Task: estimate the r²SCAN result for a neutral Cu-on-Si antisite in Cu₂ThSi₂ (I4/mmm) (supercell size: 25 atoms).
Answer: average outward relaxation of the first-neighbor shell around the defect 0.033 Å and largest host-atom relaxation distance 0.068 Å